DFT results

LiCaP [#129] by r2SCAN+rVV10 => net spin moment 0.00 μ_B/atom